PET-OMat-S (machine-learned potential) gives CdK4P2 in R-3m, #166 a conventional cell volume (hexagonal axes) of 773.6 Å³ and a number of formula units Z of 3. r2SCAN predicts that CaO64Sc32Sr15 in Fmm2, #42 has a conventional cell volume of 5613 Å³ and a number of formula units Z of 4. PBEsol gives Bi2InN3 in P-3m1, #164 a conventional cell volume of 91.20 Å³, a number of formula units Z of 1 and a volume per atom of 15.20 Å³. r2SCAN predicts that Al2As2InP in Cm, #8 has a conventional cell volume (Z = 2) of 285.5 Å³. r2SCAN gives BInIr2Ni in P4/mmm, #123 a conventional cell volume of 67.10 Å³, a number of atoms in the cell of 5 and a volume per atom of 13.42 Å³. PBEsol predicts that Al4PSb3 in Pmm2 has a conventional cell volume (8 atoms) of 214.6 Å³. rVV10 predicts that Se2Sn in R-3m, #166 has a conventional cell volume (hexagonal axes, Z = 3) of 248.0 Å³. LAK gives GeO4Sn in I-4m2, #119 a conventional cell volume (12 atoms) of 146.5 Å³. PET-OMat-S (machine-learned potential) gives O12TaTi5 in C2/m, #12 a conventional cell volume of 394.6 Å³ and a number of formula units Z of 2. PET-OMat-S (machine-learned potential) gives Si3Zr5 in I4/mcm, #140 a conventional cell volume of 613.9 Å³, a number of formula units Z of 4 and a volume per atom of 19.18 Å³. LDA gives MgSbSe3 in R-3, #148 a conventional cell volume (hexagonal axes) of 749.7 Å³, a number of atoms in the cell of 30 and a volume per atom of 24.99 Å³. r2SCAN gives cubic O3W a conventional cell volume of 54.82 Å³, a number of atoms in the cell of 4 and a volume per atom of 13.71 Å³. SevenNet-l3i5 (machine-learned potential) predicts that IrNdP in I4_1md, #109 has a conventional cell volume (12 atoms) of 241.4 Å³ and a volume per atom of 20.11 Å³. r2SCAN gives CdCrF6 in R-3, #148 a conventional cell volume (hexagonal axes) of 319.4 Å³ and a number of atoms in the cell of 24. r2SCANh gives delafossite CuAlO2 in R-3m a conventional cell volume (hexagonal axes) of 118.1 Å³, a number of formula units Z of 3 and a volume per atom of 9.840 Å³. HSE06 predicts that CuIn3P2Te2 in P-4m2, #115 has a conventional cell volume (8 atoms) of 223.9 Å³. PET-OMat-S (machine-learned potential) predicts that GaMoTi2 in P4/mmm, #123 has a conventional cell volume of 63.71 Å³ and a number of formula units Z of 1. r2SCAN+rVV10 predicts that GeTe3 in P-3m1 has a conventional cell volume of 341.9 Å³ and a number of atoms in the cell of 12. r2SCAN+rVV10 predicts that KBi(IO3)4 in Pnc2 has a conventional cell volume of 547.2 Å³ and a number of formula units Z of 2. SevenNet-l3i5 (machine-learned potential) gives AlLa2O6Y in R-3, #148 a conventional cell volume (hexagonal axes) of 400.9 Å³ and a number of formula units Z of 3. MS-B86bl predicts that AlCaN3Si in P2_1, #4 has a conventional cell volume of 143.4 Å³ and a number of atoms in the cell of 12. r2SCAN gives Co4Ir in I4/m, #87 a conventional cell volume (10 atoms) of 118.1 Å³. r2SCAN predicts that InSe4Ta in P2/c, #13 has a conventional cell volume of 299.5 Å³ and a number of atoms in the cell of 12. r2SCANh predicts that Mg5Zn21Ga2Se28 in Cm has a conventional cell volume of 2636 Å³, a number of atoms in the cell of 112 and a volume per atom of 23.54 Å³. r2SCAN gives AsCo4S4Sb3 in P1, #1 a conventional cell volume of 192.7 Å³ and a number of atoms in the cell of 12. HSE06 predicts that PdSe in P42/m has a conventional cell volume (Z = 8) of 317.8 Å³ and a volume per atom of 19.86 Å³. LDA gives CuInBi in I4mm a conventional cell volume of 130.3 Å³ and a number of formula units Z of 2. Stillinger-Weber (force field) predicts that Cd3STe2 in P3m1, #156 has a conventional cell volume of 184.3 Å³ and a number of atoms in the cell of 6. rev-vdW-DF2 gives Bi2CuLiO2S2 in P-4m2, #115 a conventional cell volume (Z = 1) of 129.3 Å³ and a volume per atom of 16.16 Å³. r2SCAN+rVV10 predicts that Pb2SSe2Sn in P-3m1, #164 has a conventional cell volume (6 atoms) of 164.0 Å³. PBEsol predicts that S3Sr2Y in P-3m1, #164 has a conventional cell volume (Z = 1) of 144.0 Å³. SevenNet-l3i5 (machine-learned potential) gives rock salt SSn a conventional cell volume of 199.7 Å³ and a number of atoms in the cell of 8.